Calculated properties

## Si3N4 glass, Rh_Si, averaged over sites
HSE06 results
remark: this method missed its lab check in oxides; a learned potential made the glass
vertical trap level above the valence band edge for q = +1 → 0: 1.51 eV
E_CBM − ε_vert(+1→0): 2.72 eV
vertical trap level above the valence band edge for q = 0 → +1: 0.13 eV
E_CBM − ε_vert(0→+1): 4.12 eV
vertical trap level above the valence band edge for q = 0 → -1: 2.38 eV
E_CBM − ε_vert(0→-1): 1.83 eV

## amorphous Y2O3, holes trapped by the film itself, mean over sites
HSE06 results
remark: this method missed its lab check; a learned potential made the glass
vertical trap level above the valence band edge for q = +1 → 0: 2.74 eV
E_CBM − ε_vert(+1→0): 2.46 eV